Simulation summary

Ge3 Si5 Ti7 W1 [Pm, no. 6], neutral vacant Ti site (site 3 of 7), 32 atoms/cell by PBEsol -> density of electronic states g(E) within roughly 0.4 eV on either side of the Fermi level 0.638 states/eV per atom
Sr2IrN2 [I4/mmm], neutral Sr vacancy, 25-atom cell by PBEsol -> density of electronic states g(E) within roughly 0.4 eV on either side of the Fermi level 0.514 states/eV per atom
Ca1 Ga1 Mg3 Sr1 [R3m, no. 160] by PBEsol -> density of electronic states g(E) within roughly 0.4 eV on either side of the Fermi level 0.647 states/eV per atom, frequency of the highest optical mode at Γ in the computed cell 291.6 cm⁻¹, excess enthalpy over a mechanical mixture of R-3m Ca2Mg3Ga and R-3m Sr2Mg3Ga 2.909 meV per atom
Al2 Co1 Ni1 Ti1 [Pc, no. 7], 2/2 superlattice by r2SCAN -> density of electronic states g(E) within roughly 0.4 eV on either side of the Fermi level 0.757 states/eV per atom, electron spin polarization in an energy window around E_F -17.06 %, largest single-site spin moment (m_max) 1.163 Bohr magnetons
Al5 Sc2 Zr1 [I4/mmm, no. 139], neutral Zr on the Sc site, 32 atoms/cell by HSE06 -> density of electronic states g(E) within roughly 0.4 eV on either side of the Fermi level 0.361 states/eV per atom
PdAu7Ag4 [P-1], neutral Ag-on-Au antisite (site 4 of 4), 24-atom cell by r2SCAN -> density of electronic states g(E) within roughly 0.4 eV on either side of the Fermi level 0.259 states/eV per atom
Ca2 Pd4 Si3 Sn1 [P-4m2, no. 115] by PBEsol -> density of electronic states g(E) within roughly 0.4 eV on either side of the Fermi level 0.472 states/eV per atom
Co6 Fe2 Ni1 Sc3 [R-3m, no. 166] by PBEsol+SOC -> density of electronic states g(E) within roughly 0.4 eV on either side of the Fermi level 1.226 states/eV per atom, largest single-site spin moment (m_max) 2.332 Bohr magnetons, maximum magnitude of the site-projected orbital moment 0.082 Bohr magnetons
HfSbTe4 [C2] by TASK -> density of electronic states g(E) within roughly 0.4 eV on either side of the Fermi level 0.391 states/eV per atom
Pd5 Sc4 Y1 [P4/mmm, no. 123], Pd-site Au (site 2 of 3), substituted fraction x = 1/20 by MS-PBEl -> density of electronic states g(E) within roughly 0.4 eV on either side of the Fermi level 0.598 states/eV per atom
Pt7 Ti1 [C2/m, no. 12], Ti-site Nb, substituted fraction x = 1/4 by PBEsol -> density of electronic states g(E) within roughly 0.4 eV on either side of the Fermi level 0.834 states/eV per atom
BaNbP2O8 [P-3m1], Si substituting for P, 1 in 6 by HSE06 -> density of electronic states g(E) within roughly 0.4 eV on either side of the Fermi level 0.215 states/eV per atom